Computed values

Task: estimate the LDA+U result for C2H4N2NiS4 (P21/c).
Answer: mean electron effective mass 4.08 electron masses

Task: estimate the HSE12s result for C5H6N2S5 (P-1).
Answer: mean electron effective mass 1.30 electron masses

Q: What does SCAN give for Sc3GaAl2N6 (Cm) (-0.8% axial strain in the [001] direction)?
A: The mean electron effective mass is 0.78 electron masses.

Task: estimate the HISS result for Sn2Bi2Te2S3 (Cm) (remark: doubtful).
Answer: mean electron effective mass 0.22 electron masses

Q: What does r2SCAN give for Na2HfSe2S (C2/m)?
A: The mean electron effective mass is 0.69 electron masses.

Task: estimate the r2SCAN result for AlAsO4 (I41/amd).
Answer: mean electron effective mass 0.35 electron masses

Task: estimate the r2SCAN+rVV10 result for C17H18ClNO (P-1).
Answer: mean electron effective mass 12.00 electron masses

Task: estimate the r2SCAN result for K2Mg[B6O7(OH)6]2·4H2O (P-1).
Answer: mean electron effective mass 0.60 electron masses